DFT results

Q: What does r2SCAN give for LiF [Pm-3n]?
A: The conventional cell volume (12 atoms) is 145.8 Å³ and the volume per atom is 12.15 Å³.

Q: What does PBEsol give for In2Al2PAs3 [R3m]?
A: The unit cell volume (hexagonal axes) is 595.0 Å³ and the number of formula units Z is 3.

Task: estimate the PET-OMat-S (machine-learned potential) result for Cu4Ga [I-42m].
Answer: unit cell volume (10 atoms) 141.8 Å³ and volume per atom 14.18 Å³

Q: What does PET-OMat-S (machine-learned potential) give for Mg2GeO4 [Fddd]?
A: The conventional cell volume is 644.5 Å³ and the number of formula units Z is 8.

Q: What does PBEsol give for Th5AsS4 [Immm]?
A: The unit cell volume is 466.6 Å³, the number of formula units Z is 2 and the volume per atom is 23.33 Å³.

Q: What does MACE-MPA-0+D3(BJ) (machine-learned potential) give for beta-Ga2O3 [C2/m]?
A: The unit cell volume is 214.4 Å³, the number of formula units Z is 4 and the volume per atom is 10.72 Å³.

Q: What does PBEsol give for InAlN2 [I-42d]?
A: The unit cell volume is 203.3 Å³ and the number of formula units Z is 4.

Task: estimate the vdW-DF2 result for Cs2PdF3I [Amm2].
Answer: cell volume (14 atoms) 395.7 Å³